strontium palladium phosphide (Sr₂Pd₃P₃) in Immm, No. 71 by r2SCAN + spin-orbit coupling (remark: The undoped crystal's own electrons and holes change the coefficient by 10 μV/K or more up to 10²¹ per cm³ at 300 K, up to 10²¹ at 600 K and up to 10²¹ at 900 K, and the second set's often at heavier doping and lower temperature too. Those values, of which some even have their sign reversed, hang on the overlap, and on giving electrons and holes the same relaxation time. r2SCAN can close a real gap) -> thermopower S (undoped, T = 900 K) -2 uV/K
Cd2TeS in I-42d by HSE06 + spin-orbit coupling -> intrinsic Seebeck coefficient along the a axis at 900 K -674 uV/K, intrinsic Seebeck coefficient along the c axis at 900 K -603 uV/K
strontium tin selenide (Sr₂SnSe₃) in Immm, No. 71 by r2SCAN + spin-orbit coupling -> intrinsic Seebeck coefficient along the a axis at 900 K -431 uV/K, Sb (undoped, 900 K) -310 uV/K, intrinsic Seebeck coefficient along the c axis at 900 K 388 uV/K
n = 2 Ruddlesden–Popper Ba₃Hf₂S₇ by HSE06 + spin-orbit coupling -> intrinsic Seebeck coefficient along the a axis at 900 K -722 uV/K, intrinsic Seebeck coefficient along the c axis at 900 K 1060 uV/K
AgGaSTe in Cc, No. 9 by HSE06 + spin-orbit coupling -> thermoelectric power of the undoped crystal along its lowest-resistivity direction at 900 K -568 uV/K, thermoelectric power of the undoped crystal along its second-best conducting axis at 900 K -672 uV/K, undoped Seebeck coefficient along the third-best conducting direction at 900 K -682 uV/K
thallium lutetium telluride (TlLuTe₂) in R3̄m, No. 166 by r2SCAN + spin-orbit coupling (remark: The undoped crystal's own electrons and holes change the coefficient by 10 μV/K or more up to 10¹⁸ per cm³ at 900 K, and the second set's often at heavier doping and lower temperature too. Those values hang on the gap, and on giving electrons and holes the same relaxation time. r2SCAN usually makes a gap too narrow. HSE06 gives these bands a gap of 0.79 eV) -> thermopower S (undoped, T = 600 K) 156 uV/K, thermopower S (undoped, T = 900 K) 99 uV/K
Sb2AsSe2 in C2/m by HSE06 + spin-orbit coupling -> thermoelectric power of the undoped crystal along its lowest-resistivity direction at room temperature -438 uV/K, thermoelectric power of the undoped crystal along its lowest-resistivity direction at 600 K -303 uV/K, thermoelectric power of the undoped crystal along its lowest-resistivity direction at 900 K -268 uV/K, thermoelectric power of the undoped crystal along its second-best conducting axis at room temperature 394 uV/K, thermoelectric power of the undoped crystal along its second-best conducting axis at 600 K 269 uV/K, thermoelectric power of the undoped crystal along its second-best conducting axis at 900 K 231 uV/K
bismuth tin sulfide (Bi₂Sn₅S₈) in P3̄m1, No. 164 by HSE06 + spin-orbit coupling -> intrinsic Seebeck coefficient along the a axis at room temperature 66 uV/K, intrinsic Seebeck coefficient along the a axis at 600 K 70 uV/K, intrinsic Seebeck coefficient along the a axis at 900 K 64 uV/K